At the PBEsol level, fluorite-type MgF2 (space group Fm-3m) shows a unit-cell volume of 120.4 Å³, a number of atoms in the cell of 12 and a volume per atom of 10.03 Å³.
According to r2SCAN0, Ca24Mg7ZnO32 (space group Fmmm) has a unit-cell volume of 3213 Å³ and a number of formula units Z of 4.
At the PBEsol level, trigonal Bi2Mg3 shows a unit-cell volume of 137.7 Å³ and a number of atoms in the cell of 5.
According to r2SCAN+SOC, TaPd2 (space group I4/mmm) has a unit-cell volume of 94.68 Å³, a number of formula units Z of 2 and a volume per atom of 15.78 Å³.
At the PET-OMat-S (machine-learned potential) level, tetragonal Al5CoW (space group P4/mmm) shows a unit-cell volume of 105.2 Å³, a number of atoms in the cell of 7 and a volume per atom of 15.03 Å³.
According to r2SCAN, hexagonal Zr4C2SbP (space group P-6m2) has a unit-cell volume (Z = 1) of 135.3 Å³.
At the PBEsol level, monoclinic MgHgCd3Se5 (space group Cm) shows a unit-cell volume of 1114 Å³, a number of formula units Z of 4 and a volume per atom of 27.85 Å³.
According to LDA, trigonal MoVSe3Te (space group P3m1) has a unit-cell volume (Z = 1) of 121.9 Å³ and a volume per atom of 20.32 Å³.
At the r2SCAN+rVV10 level, rhombohedral LaNaSe2 (space group R-3m) shows a unit-cell volume (hexagonal axes) of 335.9 Å³ and a number of atoms in the cell of 12.
According to LDA, tetragonal InPdIrSc (space group I-4m2) has a unit-cell volume (Z = 2) of 129.7 Å³.
At the PBEsol level, trigonal Zn2SrP2 (space group P-3m1) shows a unit-cell volume (Z = 1) of 99.18 Å³ and a volume per atom of 19.84 Å³.
At the HSE06 level, monoclinic Co4V3TiGe4 (space group Pm) shows a unit-cell volume of 151.4 Å³, a number of formula units Z of 1 and a volume per atom of 12.61 Å³.
According to r2SCAN+rVV10, tetragonal CdLa2Se4 (space group I-42d) has a unit-cell volume (28 atoms) of 730.8 Å³.
At the rev-vdW-DF2 level, PdSnS4 (space group P-1) shows a unit-cell volume (Z = 1) of 123.0 Å³.
At the PBEsol level, Zn3CdS4 (space group P-43m) shows a unit-cell volume of 163.9 Å³ and a number of formula units Z of 1.
At the PBE level, η-Sn4Au (space group Ccce) shows a unit-cell volume (Z = 4) of 522.9 Å³.
According to r2SCAN, orthorhombic PtFeSi (space group Pnma) has a unit-cell volume (Z = 4) of 164.8 Å³.
At the MACE-MPA-0 (machine-learned potential) level, trigonal ZnHg2S2Se (space group P3m1) shows a unit-cell volume (Z = 1) of 155.8 Å³.
At the PBE level, SrNiOTe (space group Cmcm) shows a unit-cell volume of 369.2 Å³, a number of formula units Z of 4 and a volume per atom of 23.08 Å³.
At the PBEsol level, ZrAgGa2 (space group P4/mmm) shows a unit-cell volume of 68.35 Å³ and a number of atoms in the cell of 4.
According to SevenNet-l3i5 (machine-learned potential), orthorhombic In2Pt10CTe (space group Pmmm) has a unit-cell volume of 234.5 Å³ and a number of atoms in the cell of 14.
At the PET-OMat-S (machine-learned potential) level, hexagonal HfBaS3 (space group P6_3/mmc) shows a unit-cell volume of 257.7 Å³ and a number of formula units Z of 2.
According to PBEsol, tetragonal GaNi2V (space group P4/mmm) has a unit-cell volume of 46.73 Å³, a number of atoms in the cell of 4 and a volume per atom of 11.68 Å³.
According to PBEsol, orthorhombic ZrHfSr2O6 (space group Pmm2) has a unit-cell volume of 139.8 Å³, a number of formula units Z of 1 and a volume per atom of 13.98 Å³.
According to r2SCAN, Ti5O8 (space group F-43m) has a unit-cell volume (Z = 4) of 601.6 Å³.
At the MACE-MPA-0 (machine-learned potential) level, monoclinic SnSc4SbTe2 (space group P2/m) shows a unit-cell volume of 206.1 Å³, a number of formula units Z of 1 and a volume per atom of 25.76 Å³.
According to r2SCAN, trigonal Ta4Ti3Ca5N12 (space group P-3m1) has a unit-cell volume (24 atoms) of 275.5 Å³.
At the r2SCAN+rVV10 level, Sn(BF4)I (space group C2/m) shows a unit-cell volume (28 atoms) of 555.8 Å³.
At the r2SCAN level, trigonal WTiNb2C4 (space group P3m1) shows a unit-cell volume of 101.8 Å³ and a number of atoms in the cell of 8.
At the r2SCAN+D3(BJ) level, HfPtSe4 (space group P1) shows a unit-cell volume (24 atoms) of 565.8 Å³ and a volume per atom of 23.58 Å³.
According to r2SCAN+D3(BJ), monoclinic SiH4 (space group C2/c) (remark: doubtful: two programs disagree under rev-vdW-DF2) has a unit-cell volume (20 atoms) of 241.5 Å³.
According to r2SCAN+rVV10, monoclinic ScInGe2O7 (space group C2) has a unit-cell volume (Z = 2) of 277.5 Å³.